Calculated properties

Calculations on Be₂MgN₂ [P3̄m1] with diffusion Monte Carlo on cohesion (with LDA's fixed nodes, against r²SCAN) yield a cohesive energy correction ΔE_coh from diffusion quantum Monte Carlo of -0.20 eV/atom.